Within WC, NpNi2Si2 (I4/mmm, tetragonal) (+2.25% (110) biaxial strain) (remark: doubtful: the average over energy may be far from the value at the Fermi level itself, and can even change the other way) is found to have a density of states within about 0.4 eV of the Fermi energy of 1.603 states/eV per atom.